Computed values

When SnHf2SiO8 [Cmmm] is calculated with GGA-PBEsol, the cell volume V is 267.1 Å³ and the number of formula units Z is 2.
We ran HSE06+D3 on SeO2Cl2 [Fdd2] (remark: doubtful: it relaxed to a cell whose proportions differ from the given one's by over 8%) and found that its cell volume V (40 atoms) is 979.3 Å³.
We ran r²SCAN on Hf2CoIrBi2 [Pm] and found that its cell volume V is 498.5 Å³ and its number of atoms in the cell is 24.
We ran r²SCAN on SrInAlTe4 [P4/nbm] and found that its cell volume V is 501.2 Å³, its number of atoms in the cell is 14 and its volume per atom is 35.80 Å³.
We ran GGA-PBEsol on NbVO5 [Cm] and found that its cell volume V (Z = 2) is 181.2 Å³ and its volume per atom is 12.94 Å³.
When CsK2AsO4 [I-42m] is calculated with SevenNet-l3i5 (machine-learned potential), the cell volume V is 340.1 Å³ and the number of formula units Z is 2.
We ran GGA-PBEsol on ScRhCuAl [F-43m] and found that its cell volume V (16 atoms) is 234.2 Å³ and its volume per atom is 14.64 Å³.
We ran r²SCAN on rubidium carbonate [P63/mmc] and found that its cell volume V (Z = 2) is 221.5 Å³ and its volume per atom is 18.46 Å³.
When Ti5CN4 [R-3m] is calculated with PET-OMAD-S (machine-learned potential), the cell volume V (hexagonal axes, Z = 3) is 281.8 Å³ and the volume per atom is 9.392 Å³.
We ran HSEsol on double perovskite tricalcium tungstate and found that its cell volume V (20 atoms) is 250.6 Å³.
We ran r²SCAN on HfCo6Ge4Si2 [P-6m2] and found that its cell volume V is 161.6 Å³ and its number of formula units Z is 1.
When HfV [P-6m2] is calculated with MACE-MPA-0 (machine-learned potential), the cell volume V is 36.09 Å³ and the number of formula units Z is 1.